DFT results

HSE06+D3 predicts that Te4AsP3Cl4 (space group P3m1) (remark: doubtful: the cell and its end members may not have kept one structure) has an energy relative to the composition-weighted average of TeAsCl and TePCl in their P3m1 forms of -9.762 meV per atom.